Computed values

We ran r2SCAN+rVV10 on TiK₂I₂Br₄ (space group C2/m) and found that its formation energy is -1.5 eV/atom.
When LaScCo4B4 (space group P4/mmm) is calculated with DFT (r2SCAN), the formation energy is -0.5 eV/atom.